Simulation summary

| compound | space group | case | theory | remark | calculated E_gap [eV] | expt. |
|---|---|---|---|---|---|---|
| Ag7F31Hf6 | R-3, No. 148 | - | r²SCAN | - | 3.24 | - |
| Ba4Hf5Li2O23Ta6 | P-3m1, No. 164 | - | HSE | - | 1.08 | - |
| BrGeMnO2 | P21/m, No. 11 | - | HSE | - | 1.54 | - |
| TlDy15O23(O2) | P1 | start: r²SCAN | GW (G0W0@r2SCAN) | 4f levels left out | 4.70 | - |
| BBaO3PSr2 | P63mc, No. 186 | - | r2SCAN+D3(BJ) | - | 2.57 | - |
| Cu0.875Ag0.125GaSe2 | I-42d, No. 122 | random substitutional alloy | HSE | - | 1.33 | - |
| HoO8RbS2 | P-3, No. 147 | - | HSE | 4f levels left out | 7.64 | - |
| 6H-SeZn | - | - | GW (G0W0@r2SCAN) | - | 2.70 | SeZn (cubic, F-43m): band gap 2.8 eV |